{"compound": "Pd2Ba6P", "space_group": "Pnnm, #58", "method": "DFT-r2SCAN", "Ba–P nearest-neighbor distance [Å]": 3.17, "Ba–Pd nearest-neighbor distance [Å]": 3.21}